{"compound": "titanium zinc carbide (Ti2ZnC)", "space_group": "R-3m, #166", "method": "r2SCAN meta-GGA", "nearest-neighbour Ti–C distance [Å]": 2.10, "nearest-neighbour Ti–Zn distance [Å]": 2.83}
{"compound": "Bi2Sb3GaTe9", "space_group": "Cm", "system": "sheet, 1 layer", "method": "r²SCAN+D3(BJ)", "energy of cleavage [J/m^2]": 0.32}
{"compound": "vanadium molybdenum nitride (VMoN2)", "space_group": "Pmm2, #25", "method": "PBEsol+DMFT", "long-time d-shell moment in the paramagnet (maximum over sites) [μ_B]": 0.098, "max. instantaneous d moment [μ_B]": 1.690, "ratio of the quasiparticle effective mass to the band mass": 1.183}
{"compound": "Ca6SnO8", "space_group": "Fm-3m", "method": "the Bethe-Salpeter equation (on r²SCAN's bands)", "Bethe-Salpeter binding energy E_b of the first singlet exciton [eV]": 0.444, "singlet–triplet energy gap ΔE_ST [meV]": 120.5, "oscillator strength of the first bright exciton along its strongest polarization direction [per nm³]": 1.75, "total oscillator strength of the lowest bright exciton [per nm³]": 1.75, "E(first non-dark singlet) − E(S_1) [meV]": 0.000, "first bright exciton energy above S_1 [meV]": 0.000}